Simulation summary

Task: estimate the r²SCAN+rVV10 result for 65Ta<sub>2</sub>O<sub>5</sub>–35Ga<sub>2</sub>O<sub>3</sub> glass (mol%) (remark: a learned potential made the glass; this method failed its lab check; its conductivities tend to be low).
Answer: diffuson thermal conductivity (Allen-Feldman) at 300 K 0.637 W/(m K) and 300 K thermal diffusivity 0.296 mm²/s

Q: What does r²SCAN+rVV10 give for Hf<sub>0.64</sub>La<sub>0.36</sub>O<sub>1.149</sub>N<sub>0.447</sub> glass (remark: a learned potential made the glass; this method failed its lab check; its conductivities tend to be low)?
A: The diffuson thermal conductivity (Allen-Feldman) at 300 K is 0.741 W/(m K) and the 300 K thermal diffusivity is 0.328 mm²/s.

Q: What does r²SCAN+rVV10 give for Si<sub>75</sub>C<sub>25</sub> glass (ρ = 2.384 g/cm³) (remark: a learned potential made the glass; this method failed its lab check; its conductivities tend to be low)?
A: The diffuson thermal conductivity (Allen-Feldman) at 300 K is 0.753 W/(m K) and the 300 K thermal diffusivity is 0.424 mm²/s.

Q: What does r²SCAN+rVV10 give for 54La<sub>2</sub>O<sub>3</sub>–46Al<sub>2</sub>O<sub>3</sub> glass (mol%) (remark: a learned potential made the glass; this method failed its lab check; its conductivities tend to be low)?
A: The diffuson thermal conductivity (Allen-Feldman) at 300 K is 0.755 W/(m K) and the 300 K thermal diffusivity is 0.351 mm²/s.

Task: estimate the r²SCAN+rVV10 result for C<sub>41</sub>Si<sub>30</sub>H<sub>20</sub>N<sub>9</sub> glass (ρ = 2.098 g/cm³) (remark: a learned potential made the glass; this method failed its lab check; its conductivities tend to be low).
Answer: diffuson thermal conductivity (Allen-Feldman) at 300 K 0.797 W/(m K) and 300 K thermal diffusivity 0.456 mm²/s

Task: estimate the r²SCAN+rVV10 result for 61.3In<sub>2</sub>O<sub>3</sub>–38.7SiO<sub>2</sub> glass (mol%) (remark: a learned potential made the glass; this method failed its lab check; its conductivities tend to be low).
Answer: diffuson thermal conductivity (Allen-Feldman) at 300 K 0.662 W/(m K) and 300 K thermal diffusivity 0.281 mm²/s

Task: estimate the r²SCAN+rVV10 result for 72.4HfO<sub>2</sub>–19.5SiO<sub>2</sub>–8.1Bi<sub>2</sub>O<sub>3</sub> glass (mol%) (remark: a learned potential made the glass; this method failed its lab check; its conductivities tend to be low).
Answer: diffuson thermal conductivity (Allen-Feldman) at 300 K 0.663 W/(m K) and 300 K thermal diffusivity 0.288 mm²/s